DFT results

## Ca2Pd5As2 (#123)
r²SCAN results
energy above the ground-state hull: 46 meV atom⁻¹
cohesion energy: 4.13 eV per atom
electronic DOS g(EF): 0.34 per eV per atom
unrenormalised electronic heat capacity coefficient: 7.29 mJ/(mol K²)
ρ: 7.80 g/cc

## Pd2Al in which antimony replaces 2 of 8 aluminum atoms
r²SCAN results
volume change relative to the constituent elements: -9.02 %
formation enthalpy ΔHf: -0.738 eV/atom
formation energy relative to competing phases: 0.0046 eV/atom

## TiNb2Ge (Cmcm)
r²SCAN results
energy above the ground-state hull: 56 meV atom⁻¹
cohesion energy: 5.77 eV per atom
electronic DOS g(EF): 0.64 per eV per atom
unrenormalised electronic heat capacity coefficient: 6.00 mJ/(mol K²)
ρ: 7.36 g/cc

## Zr5PdSb3 (#193)
r²SCAN results
energy above the ground-state hull: 0.0 meV atom⁻¹
cohesion energy: 5.30 eV per atom
electronic DOS g(EF): 0.60 per eV per atom
unrenormalised electronic heat capacity coefficient: 12.78 mJ/(mol K²)
ρ: 8.08 g/cc
energy of formation including the spin-orbit interaction: -0.832 eV per atom

## ZnIn2Te2S2 (#1)
r2SCAN+rVV10 results
heat capacity at constant volume (50 K): 67.2 J/(mol K)
heat capacity at constant volume (100 K): 116.9 J/(mol K)
heat capacity at constant volume (200 K): 154.0 J/(mol K)
heat capacity at constant volume (298 K): 164.5 J/(mol K)
heat capacity at constant volume (600 K): 172.2 J/(mol K)
heat capacity at constant volume (1000 K): 173.6 J/(mol K)

## Sc3As2 (#62)
r²SCAN results
energy above the ground-state hull: 0.0 meV atom⁻¹
cohesion energy: 4.89 eV per atom
electronic DOS g(EF): 0.58 per eV per atom
unrenormalised electronic heat capacity coefficient: 6.90 mJ/(mol K²)
ρ: 4.62 g/cc

## V2CO (#141)
PBEsol+DMFT results
Sommerfeld coefficient γ: 17.108 mJ/(mol K²)

## Fe4NiGa2 (#166)
r²SCAN results
energy above the ground-state hull: 43 meV atom⁻¹
cohesion energy: 4.29 eV per atom
electronic DOS g(EF): 0.41 per eV per atom
unrenormalised electronic heat capacity coefficient: 6.79 mJ/(mol K²)
ρ: 8.29 g/cc

## La7C3I10 (#2)
r2SCAN+rVV10 results
energy above the ground-state hull: 0.0 meV atom⁻¹
cohesion energy: 4.82 eV per atom
electronic DOS g(EF): 0.21 per eV per atom
unrenormalised electronic heat capacity coefficient: 9.8 mJ/(mol K²)
ρ: 5.42 g/cc
energy of formation including the spin-orbit interaction: -1.448 eV per atom

## FeTaO4 (Pbcn)
r2SCAN+U results
lattice vibrational entropy at 50 K: 6.0 J/(mol K)
lattice vibrational entropy at 100 K: 24.0 J/(mol K)
lattice vibrational entropy at 200 K: 69.0 J/(mol K)
lattice vibrational entropy at 298 K: 109.8 J/(mol K)
lattice vibrational entropy at 600 K: 198.6 J/(mol K)
lattice vibrational entropy at 1000 K: 271.2 J/(mol K)

## Sc3CoPt2 (#123)
PBEsol+DMFT results
Sommerfeld coefficient γ: 14.868 mJ/(mol K²)

## CdFeTeO6 (#102)
r2SCAN+U results
energy above the ground-state hull: 141 meV atom⁻¹
electronic DOS g(EF): 0.27 per eV per atom
unrenormalised electronic heat capacity coefficient: 5.67 mJ/(mol K²)
ρ: 6.11 g/cc
energy of formation including the spin-orbit interaction: -1.208 eV per atom

## PdCr2S4 (#227)
r²SCAN results
energy above the ground-state hull: 83 meV atom⁻¹
cohesion energy: 4.07 eV per atom
electronic DOS g(EF): 0.43 per eV per atom
unrenormalised electronic heat capacity coefficient: 7.14 mJ/(mol K²)
ρ: 4.54 g/cc

## gamma-indium sesquiselenide (In2Se3) (#169)
r2SCAN+rVV10 results
heat capacity at constant volume (50 K): 53.0 J/(mol K)
heat capacity at constant volume (100 K): 91.0 J/(mol K)
heat capacity at constant volume (200 K): 114.0 J/(mol K)
heat capacity at constant volume (298 K): 119.5 J/(mol K)
heat capacity at constant volume (600 K): 123.5 J/(mol K)
heat capacity at constant volume (1000 K): 124.0 J/(mol K)
measured: In2Se3 (α_H (hexagonal)): heat capacity 121.1 J/(mol K) (298.15 K, extrapolated from data up to 285 K, calorimetry)

## Zn2SbTi3O8 (#166), constrained to the Zn2SbNi3O8 lattice
PBEsol+DMFT results
Sommerfeld coefficient γ: 25.69 mJ/(mol K²)

## Hf2NbCo2 (#71)
r²SCAN results
energy above the ground-state hull: 165 meV atom⁻¹
cohesion energy: 5.89 eV per atom
electronic DOS g(EF): 0.82 per eV per atom
unrenormalised electronic heat capacity coefficient: 9.65 mJ/(mol K²)
ρ: 11.48 g/cc
energy of formation including the spin-orbit interaction: -0.171 eV per atom

## a-Hf0.52Zr0.31Si0.17Ox
r2SCAN+rVV10 results
remark: a learned potential made the glass
vibrational entropy S_vib at 300 K: 2.27 k_B per atom
zero-point energy (ZPE): 73.8 meV atom⁻¹

## PbV4Se8 (C2/m)
r²SCAN results
energy above the ground-state hull: 24 meV atom⁻¹
cohesion energy: 4.08 eV per atom
electronic DOS g(EF): 0.37 per eV per atom
unrenormalised electronic heat capacity coefficient: 11.3 mJ/(mol K²)
ρ: 5.48 g/cc
energy of formation including the spin-orbit interaction: -0.849 eV per atom

## BiCuO3 (P21/c)
r²SCAN results
lattice vibrational entropy at 50 K: 13.5 J/(mol K)
lattice vibrational entropy at 100 K: 37.0 J/(mol K)
lattice vibrational entropy at 200 K: 80.5 J/(mol K)
lattice vibrational entropy at 298 K: 116.5 J/(mol K)
lattice vibrational entropy at 600 K: 193.0 J/(mol K)
lattice vibrational entropy at 1000 K: 254.0 J/(mol K)

## Ni0.67Ir0.22Ta0.11 metallic glass
r²SCAN results
remark: a learned potential made the glass; some cells are partly ordered
vibrational entropy S_vib at 300 K: 3.98 k_B per atom
zero-point energy (ZPE): 32.6 meV atom⁻¹

## Ni6InO8 (Fm-3m)
PBEsol+DMFT results
Sommerfeld coefficient γ: 101.53 mJ/(mol K²)

## Nb2MoNi (#123)
PBEsol+DMFT results
Sommerfeld coefficient γ: 11.416 mJ/(mol K²)

## CuBeGaSe3 (#8)
r²SCAN results
heat capacity at constant volume (50 K): 40.8 J/(mol K)
heat capacity at constant volume (100 K): 84.0 J/(mol K)
heat capacity at constant volume (200 K): 121.8 J/(mol K)
heat capacity at constant volume (298 K): 135.0 J/(mol K)
heat capacity at constant volume (600 K): 145.8 J/(mol K)
heat capacity at constant volume (1000 K): 148.2 J/(mol K)

## TmCo2B2C (#139)
r²SCAN results
energy above the ground-state hull: 22 meV atom⁻¹
electronic DOS g(EF): 0.44 per eV per atom
unrenormalised electronic heat capacity coefficient: 6.24 mJ/(mol K²)
ρ: 8.47 g/cc
non-4f contribution to the total magnetic moment: 0.00 μB per formula unit

## CuSe2O5 (C2/c)
r2SCAN+rVV10 results
heat capacity at constant volume (50 K): 32.8 J/(mol K)
heat capacity at constant volume (100 K): 71.2 J/(mol K)
heat capacity at constant volume (200 K): 123.2 J/(mol K)
heat capacity at constant volume (298 K): 152.0 J/(mol K)
heat capacity at constant volume (600 K): 184.0 J/(mol K)
heat capacity at constant volume (1000 K): 193.6 J/(mol K)

## BaPdZnAs2 (#119)
r²SCAN results
energy above the ground-state hull: 88 meV atom⁻¹
cohesion energy: 3.43 eV per atom
electronic DOS g(EF): 0.50 per eV per atom
unrenormalised electronic heat capacity coefficient: 5.85 mJ/(mol K²)
ρ: 6.85 g/cc

## Ti2P (#189)
r²SCAN results
energy above the ground-state hull: 13 meV atom⁻¹
cohesion energy: 5.40 eV per atom
electronic DOS g(EF): 0.90 per eV per atom
unrenormalised electronic heat capacity coefficient: 6.36 mJ/(mol K²)
ρ: 4.77 g/cc
measured: Ti2P (phase not stated): density 4.67 g/cm³ (X-ray)

## Ga2BSb3 (#156)
PET-OMAD-S (machine-learned potential) results
S(298.15 K): 201.96 J/(mol K)

## MgPt6Ga (#123)
r²SCAN results
energy above the ground-state hull: 9 meV atom⁻¹
cohesion energy: 5.37 eV per atom
electronic DOS g(EF): 0.70 per eV per atom
unrenormalised electronic heat capacity coefficient: 13.12 mJ/(mol K²)
ρ: 17.46 g/cc
energy of formation including the spin-orbit interaction: -0.514 eV per atom

## La3PdPt3 (Imm2)
r²SCAN results
energy above the ground-state hull: 33 meV atom⁻¹
cohesion energy: 5.84 eV per atom
electronic DOS g(EF): 0.63 per eV per atom
unrenormalised electronic heat capacity coefficient: 10.43 mJ/(mol K²)
ρ: 10.79 g/cc
energy of formation including the spin-orbit interaction: -1.102 eV per atom

## Ba2Mn5Ge4 (C2/m)
r²SCAN results
energy above the ground-state hull: 42 meV atom⁻¹
cohesion energy: 3.65 eV per atom
electronic DOS g(EF): 0.36 per eV per atom
unrenormalised electronic heat capacity coefficient: 9.3 mJ/(mol K²)
ρ: 5.61 g/cc

## NbPdAu (#62)
r²SCAN results
energy above the ground-state hull: 0.0 meV atom⁻¹
cohesion energy: 4.99 eV per atom
electronic DOS g(EF): 0.51 per eV per atom
unrenormalised electronic heat capacity coefficient: 3.60 mJ/(mol K²)
ρ: 13.43 g/cc
energy of formation including the spin-orbit interaction: -0.365 eV per atom